According to r2SCAN+rVV10, Se6SmTl3Y2 (C2/m, no. 12) has a band centre from the valence band top (filled shells, Se 4p) of -2.66 eV.